IrSbAs (space group P2₁/c, monoclinic)
functional: r2SCAN+rVV10
volume of the conventional unit cell (12 atoms): 236.6 Å³
volume per atom: 19.72 Å³

ordered AlSb₀.₇₅As₀.₂₅ (space group P-43m, cubic)
functional: MACE-MPA-0 (machine-learned potential)
volume of the conventional unit cell: 224.8 Å³
number of atoms in the cell: 8

hafnium zirconium nitride (HfZr₃N₄) (space group P-6m2, hexagonal)
functional: PET-OMAD-S (machine-learned potential)
volume of the conventional unit cell: 93.06 Å³
number of formula units Z: 1
volume per atom: 11.63 Å³

NaCuMnSe2 (space group P3m1)
functional: SevenNet-0 (machine-learned potential)
volume of the conventional unit cell: 107.0 Å³
number of formula units Z: 1

Heusler Pd₂HfIn
functional: r²SCAN
volume of the conventional unit cell: 280.8 Å³
number of formula units Z: 4

FePSe (space group P2₁/c, monoclinic)
functional: r²SCAN
volume of the conventional unit cell: 173.0 Å³
number of atoms in the cell: 12

potassium sodium plutonium chloride (KNaPuCl₆) (space group P-31c, trigonal)
functional: r2SCAN+rVV10
volume of the conventional unit cell (Z = 2): 546.7 Å³
volume per atom: 30.37 Å³

Tb3NS3 (space group Pnma)
functional: r²SCAN
volume of the conventional unit cell (28 atoms): 594.2 Å³
volume per atom: 21.22 Å³

vanadium cobalt silicide (VCoSi₂) (space group P4/nmm, tetragonal)
functional: r²SCAN
volume of the conventional unit cell: 97.03 Å³
number of formula units Z: 2

Sc-Co-In compound Sc₂CoIn (space group P4/mmm, tetragonal)
functional: HSE06
volume of the conventional unit cell (Z = 1): 78.08 Å³
volume per atom: 19.52 Å³

Y(OH)F2·H2O (space group Pbcm)
functional: r2SCAN+rVV10
volume of the conventional unit cell: 617.0 Å³
number of atoms in the cell: 64

gallium indium oxide (GaInO₃) (space group R3m, rhombohedral)
functional: MACE-MPA-0 (machine-learned potential)
remark: doubtful: it relaxed to a cell whose proportions differ from the given one's by over 8%
volume of the conventional unit cell (hexagonal axes, Z = 3): 194.1 Å³

barium silver fluoride (BaAgF₆) (space group R-3m, rhombohedral)
functional: PBEsol
volume of the conventional unit cell (hexagonal axes): 347.7 Å³
number of atoms in the cell: 24

gallium vanadium sulfide (GaV₄S₈) (space group F-43m, cubic)
functional: PBE
volume of the conventional unit cell: 912.1 Å³
number of atoms in the cell: 52

Mn-Co-Zn compound MnCoZn₄ (space group Immm, orthorhombic)
functional: MACE-MPA-0 (machine-learned potential)
volume of the conventional unit cell (12 atoms): 161.8 Å³
volume per atom: 13.49 Å³

Sc9Ti13N26 (space group C2/m)
functional: r²SCAN
volume of the conventional unit cell (Z = 2): 1046 Å³

In₂SSe₂ (space group P-3m1, trigonal)
functional: PET-OMat-S+D3(BJ) (machine-learned potential)
volume of the conventional unit cell (5 atoms): 122.0 Å³

delafossite ScCuO₂ (space group R-3m, rhombohedral)
functional: rigid-ion Morse (force field)
volume of the conventional unit cell (hexagonal axes, Z = 3): 152.7 Å³

Pd7InSn2 (space group I4/mmm)
functional: r²SCAN
volume of the conventional unit cell (Z = 2): 357.6 Å³

zinc nickel oxide (ZnNi₂O₄) (space group Imma, orthorhombic)
functional: MACE-MPA-0 (machine-learned potential)
remark: doubtful
volume of the conventional unit cell: 286.3 Å³
number of formula units Z: 4
volume per atom: 10.23 Å³

Bi₂CrV₂WO₁₄ (space group P-1, triclinic)
functional: r2SCAN+rVV10
volume of the conventional unit cell (Z = 2): 505.2 Å³

Ba3Y2H12 (space group P4/mbm)
functional: r²SCAN
volume of the conventional unit cell: 522.2 Å³
number of formula units Z: 2
volume per atom: 15.36 Å³

Ti-W-Al compound Ti₃WAl₂ (space group P4/mmm, tetragonal)
functional: r2SCAN+SOC
volume of the conventional unit cell: 96.52 Å³
number of formula units Z: 1

lead platinum oxide (Pb₂PtO₆) (space group Pnnm, orthorhombic)
functional: r²SCAN
volume of the conventional unit cell: 273.6 Å³
number of atoms in the cell: 18

lithium barium antimonide (Li₄BaSb₂) (space group R-3m, rhombohedral)
functional: HSE06
volume of the conventional unit cell (hexagonal axes): 515.5 Å³
number of formula units Z: 3
volume per atom: 24.55 Å³

LiVO₂F₂ (space group I4₁md, tetragonal)
functional: r2SCAN+rVV10
volume of the conventional unit cell: 248.9 Å³
number of formula units Z: 4

lanthanum pyrosilicate (La₂Si₂O₇) (space group Fd-3m, cubic)
functional: PBEsol
volume of the conventional unit cell (88 atoms): 991.0 Å³

MgIn₂GeN₄ (space group I-4, tetragonal)
functional: vdW-DF-cx
volume of the conventional unit cell (16 atoms): 223.6 Å³
volume per atom: 13.98 Å³

Ag2HfSe3 (space group C2/m)
functional: r2SCAN+rVV10
volume of the conventional unit cell: 528.0 Å³
number of formula units Z: 4

calcium bismuth oxide (Ca₃Bi₂O) (space group Cmcm, orthorhombic)
functional: r2SCAN+rVV10
volume of the conventional unit cell: 631.7 Å³
number of atoms in the cell: 24
volume per atom: 26.32 Å³

barium magnesium platinum silicide (BaMgPt₂Si₂) (space group P-3m1, trigonal)
functional: r²SCAN
volume of the conventional unit cell: 122.8 Å³
number of formula units Z: 1

Sr-Pt-Ag-Zn compound Sr₂PtAgZn₆ (space group C2/m, monoclinic)
functional: r²SCAN
volume of the conventional unit cell (20 atoms): 425.4 Å³
volume per atom: 21.27 Å³